Calculated properties

Rh8Pd(211) surface (I4/mmm, No. 139); r2SCAN; surface energy: 2.42 J/m2
Nb3Ge (P42/n), (100) surface; r2SCAN; surface energy: 2.30 J/m2
Sr2Mn2ZnAs2O2(107) surface (I4/mmm, No. 139); r2SCAN (remark: perhaps lowered by a distortion); surface energy: 1.13 J/m2
Ag2ZnSiTe4(001) surface (I-4, No. 82); r2SCAN+rVV10 (remark: may be polar); surface energy: 0.54 J/m2
TbAl4 (Imma), (001) surface, ending in half a plane of Al over TbAl; r2SCAN; surface energy: 1.26 J/m2
Sm3Ni3Sb4(321) surface (I-43d, No. 220), spin-restricted; r2SCAN; surface energy: 1.11 J/m2
Zr2Ga (I4/mcm), (211) surface; r2SCAN; surface energy: 1.79 J/m2
ordered Sc0.5In0.5N(010) surface (Pmma, No. 51), d_slab = 8.1 Å; SCAN+rVV10 (remark: doubtful: it includes the strain energy of another functional's geometry); surface energy: 2.44 J/m2
Ag5BiTe6 (C2/m), (010) surface, 12.4 Å film; r2SCAN+SOC (remark: doubtful: it includes the strain energy of another functional's geometry); surface energy: 0.41 J/m2
NbV2Si (P42/mmc), (211) surface; r2SCAN; surface energy: 2.29 J/m2
Zr4MoGe3(101) surface (I4/mcm, No. 140); LDA; surface energy: 2.16 J/m2
YB2C2 (I4/mcm), (105) surface; r2SCAN; surface energy: 1.89 J/m2